{"compound": "monoclinic Sr₄CuO₅", "space_group": "C2/m", "method": "DFT-r2SCAN", "net magnetic moment [μB/formula unit]": 0.00}
{"compound": "Mn3TeO6", "space_group": "R-3", "method": "r2SCAN+U", "net magnetic moment [μB/formula unit]": 0.00}
{"compound": "orthorhombic Na₂WO₄", "space_group": "Fddd", "method": "DFT-r2SCAN", "net magnetic moment [μB/formula unit]": 0.00}
{"compound": "Y7B", "space_group": "R-3m", "method": "DFT-r2SCAN", "remark": "the magnetic order is undecided", "net magnetic moment [μB/formula unit]": 4.02}
{"compound": "layered trirutile LiNbMoO₆", "method": "r2SCANh", "net magnetic moment [μB/formula unit]": 0.00}
{"compound": "orthorhombic CoPd₂", "space_group": "Immm", "method": "DFT-r2SCAN", "net magnetic moment [μB/formula unit]": 2.74}
{"compound": "post-perovskite CaIrO₃", "method": "rMS-RPBEl", "remark": "other calculations of this phase find no net moment", "net magnetic moment [μB/formula unit]": 0.82}
{"compound": "tetragonal Ce₂Pt₄ZnAl₃", "space_group": "P4̄m2", "method": "DFT-r2SCAN", "remark": "another spin order may be lower", "net magnetic moment [μB/formula unit]": 1.78}
{"compound": "monoclinic FeCoPtNi", "space_group": "P2/m", "method": "DFT-r2SCAN", "remark": "another spin order may be lower", "net magnetic moment [μB/formula unit]": 5.84}
{"compound": "tetragonal CaMg₁₄TiO₁₆", "space_group": "P4/mmm", "method": "r2SCAN+U", "net magnetic moment [μB/formula unit]": 0.00}
{"compound": "hexagonal CrNb₂N₃", "space_group": "P6̄2m", "method": "DFT-r2SCAN", "net magnetic moment [μB/formula unit]": 0.00}
{"compound": "cubic WCo₄Al", "space_group": "F4̄3m", "method": "vdW-DF-cx", "remark": "doubtful; another spin order may be lower", "net magnetic moment [μB/formula unit]": 1.07}
{"compound": "tetragonal Mg₃ZnTe₄", "space_group": "I4̄2m", "method": "DFT-HSE06", "net magnetic moment [μB/formula unit]": 0.00}
{"compound": "monoclinic CsNa₂YCl₆", "space_group": "Pc", "method": "r2SCAN+rVV10", "net magnetic moment [μB/formula unit]": 0.00}
{"compound": "Ti2TaO5N", "space_group": "I41md", "method": "DFT-HSE06", "net magnetic moment [μB/formula unit]": 0.00}
{"compound": "monoclinic ScNi₂VO₆", "space_group": "P2₁/m", "method": "DFT-r2SCAN", "remark": "another spin order may be lower", "net magnetic moment [μB/formula unit]": 4.0}
{"compound": "rhombohedral TiCrI₆", "space_group": "R3", "method": "LDA+U", "remark": "another spin order may be lower", "net magnetic moment [μB/formula unit]": 4.0}
{"compound": "monoclinic FeV₂O₆", "space_group": "C2/c", "method": "r2SCAN+U", "net magnetic moment [μB/formula unit]": 0.00}
{"compound": "monoclinic Ni₄Co₂AuIn₃", "space_group": "Pm", "method": "vdW-DF-cx", "remark": "another spin order may be lower", "net magnetic moment [μB/formula unit]": 3.92}
{"compound": "tetragonal Au₂GaBO₄", "space_group": "I4̄", "method": "DFT-r2SCAN", "net magnetic moment [μB/formula unit]": 0.00}
{"compound": "BiTe2O5Cl", "space_group": "P4/mmm", "method": "r2SCAN+rVV10", "net magnetic moment [μB/formula unit]": 0.00}
{"compound": "Ra2LaAsO6", "space_group": "Fm-3m", "method": "DFT-PBEsol", "net magnetic moment [μB/formula unit]": 0.00}
{"compound": "cubic Zn₂Ge₃O₈", "space_group": "P4₃32", "method": "DFT-HSE06", "net magnetic moment [μB/formula unit]": 0.00}
{"compound": "Ba2ThTeO6", "space_group": "R-3", "method": "DFT-r2SCAN", "net magnetic moment [μB/formula unit]": 0.00}
{"compound": "orthorhombic MoFe₂B₄", "space_group": "Immm", "method": "DFT-PBEsol", "remark": "other calculations of this phase find no net moment", "net magnetic moment [μB/formula unit]": 1.35}
{"compound": "orthorhombic Na₅CuSb₂", "space_group": "Pmma", "method": "HSE06+D3", "net magnetic moment [μB/formula unit]": 0.00}
{"compound": "orthorhombic SrLu₂O₄", "space_group": "Cmcm", "method": "DFT-PBE", "net magnetic moment [μB/formula unit]": 0.00}
{"compound": "monoclinic K₂LiPuCl₆", "space_group": "P2₁/c", "method": "r2SCAN+U", "net magnetic moment [μB/formula unit]": 5.0}
{"compound": "triclinic Ti₃Se₇", "space_group": "P1̄", "method": "r2SCAN+rVV10", "net magnetic moment [μB/formula unit]": 0.00}
{"compound": "monoclinic Ba₂Al₂Se₅", "space_group": "C2/c", "method": "DFT-r2SCAN", "net magnetic moment [μB/formula unit]": 0.00}
{"compound": "ilmenite CdTiO3", "space_group": "R-3", "method": "r2SCANh", "net magnetic moment [μB/formula unit]": 0.00}
{"compound": "rhombohedral Na₃Au₂", "space_group": "R3̄c", "method": "DFT-r2SCAN", "net magnetic moment [μB/formula unit]": 0.00}